Computed values

CsBrCl2 [R-3m] by DFT (PBE) => cell volume V (hexagonal axes, 12 atoms) 437.6 Å³
Ti2S3Te [Pm] by rev-vdW-DF2 => cell volume 126.4 Å³, number of formula units Z 1